formula	space group	method	remark	total magnetic moment [μB/formula unit]
RuBe	Cmcm	r²SCAN	-	0.00
Ca3NiMnO6	R-3c	PBEsol+U	not the ground state	5.00
TiP2TeSe5	Cc	r²SCANh	-	0.00
KLuMg6Se2S6	R-3m	HSE	-	0.00
NbSe2	P6_3/mmc	vdW-DF-cx	-	0.00
CoB	Pnma	r²SCAN	-	0.00
VBr2Cl	Fddd	r²SCAN+U+rVV10	-	0.00
PbMnZrO5	P3m1	r²SCAN+U+rVV10	the magnetic order is undecided	0.00
Ca2Pt6Si	C2/m	r²SCAN	-	0.00
Gd15YO20Se4	Pm	r²SCAN	-	0.00
Li2SrO2	P-3m1	r²SCAN	-	0.00
RbCOF3	P2_1/c	r²SCAN+rVV10	-	0.00